First-principles data

crystal; symmetry; case; theory; remark; result
La6RhGe2; No. 189; -; DFT (r2SCAN); -; "average Bader volume of La 26.5 Å^3; average Bader volume of Rh 31.7 Å^3; average Bader volume of Ge 33.8 Å^3"
Dy3S4; I-43d; -; DFT (r2SCAN); -; Dy–S nearest-neighbor distance 2.76 Å
MnH2CPO6; No. 12; -; r2SCAN+U and HSE06; -; ε(0) 6
AuGaCr4S8; F-43m; -; DFT (r2SCAN); -; ΔE to next VB (same spin) 0.00 eV
GaSe2; No. 1; -; r2SCAN+rVV10; -; "in-plane electron mass 0.93 mₑ; electron DOS mass m_de 0.97 mₑ; N_c at 300 K 2.4e+19 cm⁻³; energy separation to the next conduction band 0.63 eV; effective mass of a hole (m*_h) 3.0 mₑ; in-plane hole mass 2.2 mₑ"
a-Si-Ca-O-N (cation ratio Si:Ca = 93:7, N/(N+O) = 0.51); -; -; r2SCAN+rVV10; a learned potential made the glass; "mean Born effective charge (BEC) on calcium atoms 2.44 e; mean Born effective charge (BEC) on nitrogen atoms -2.18 e; mean Born effective charge (BEC) on oxygen atoms -1.85 e; mean Born effective charge (BEC) on silicon atoms 3.16 e"
NiSi on Si(111), with segregated H; -; -; r2SCAN with HSE06 band edges; this method failed its lab check; "Φ_Bn 0.56 eV; Φ_Bp 0.56 eV"
MgIn6Sn; No. 123; -; DFT (r2SCAN); -; "average Bader volume of Mg 9.0 Å^3; average Bader volume of In 27.7 Å^3; average Bader volume of Sn 28.2 Å^3"
Tl5I4Cl; No. 79; -; r2SCAN+rVV10; -; electron band mass 0.39 mₑ
CsO3; No. 14; -; DFT (r2SCAN); -; "mean Bader charge on cesium atoms 0.90 e; mean Bader charge on oxygen atoms -0.30 e"
PbGaBrCl2; No. 11; -; r2SCAN+rVV10; -; "mean Bader charge on lead atoms 1.29 e; mean Bader charge on gallium atoms 0.72 e; mean Bader charge on bromine atoms -0.63 e; mean Bader charge on chlorine atoms -0.69 e"
N-terminated diamond (001) covered by NbRh3; -; -; r2SCAN with HSE06 band edges; this method failed its lab check; "Φ_Bn 3.39 eV; Φ_Bp 1.91 eV"
C10H22Cl4N2Pt; No. 14; -; r2SCAN+rVV10; -; atomisation energy per atom including spin-orbit effects 4.13 eV per atom
YCrWO6; No. 163; -; r2SCAN+U; -; computed band-gap energy 2.6 eV
Hg2ZnSe3; No. 44; temperature: 300; r2SCAN+rVV10; without scattering by electrons; "lattice thermal conductivity along the most conductive direction at 300 K (BTE, r2SCAN) 0.86 W/mK; average LTC at 300 K excluding isotope scattering, from r2SCAN Boltzmann transport calculations 0.59 W/mK; r2SCAN phonon thermal conductivity in the a direction at 300 K from Boltzmann transport theory 0.86 W/mK; κ_ph(300 K) parallel to b from the Peierls–Boltzmann equation at the r²SCAN level 0.43 W/mK; c-axis phonon thermal conductivity κ_ph at T = 300 K (Boltzmann transport equation, r²SCAN meta-GGA) 0.49 W/mK"
Zn2WO4; C2/c; interstitial W, in the growth that favours it most; r2SCAN with HSE06 band edges; further charges may be stable; midgap formation energy 4.44 eV
TlInSe; -; (100)-cut slab, roughly 11 angstroms thick, using the ordered phase's crystallographic axes, outermost thallium atoms replaced by silver; vdW-DF2; -; ionization energy 4.3 eV
SrGe7P12(11-20) surface; No. 148; Ge-terminated, with P beneath, from the bulk band edges; hybrid DFT (HSE06); -; surface ionization energy 5.1 eV
KVTe3; C2221; -; DFT (r2SCAN); -; lowest zone-center optical phonon frequency (negative if imaginary) 18.52 cm-1
MoIr2Si3; No. 26; -; DFT (r2SCAN); -; "Mo 4d contribution to N(E_F) in states per eV per Mo atom 1.26; Ir 5d contribution to N(E_F) in states per eV per Ir atom 0.98; Si 3p contribution to N(E_F) in states per eV per Si atom 0.26"
Rb2TcO4; No. 62; -; DFT (r2SCAN); -; Weiss constant θ 2.5 K
ZrNb2As; No. 63; -; DFT (r2SCAN); -; "Nb–As nearest-neighbor distance 2.62 Å; Zr–As nearest-neighbor distance 2.81 Å"
IrCu5; No. 12; -; DFT (r2SCAN); -; enthalpy of formation 0.1 eV per atom
AgCrSnSe4; No. 74; -; DFT (r2SCAN); -; "phonon free energy at 50 K 27 meV per atom; phonon free energy at 100 K 22 meV per atom; phonon free energy at 200 K -1 meV per atom; phonon free energy at 298 K -34 meV per atom; phonon free energy at 600 K -180 meV per atom; phonon free energy at 1000 K -432 meV per atom"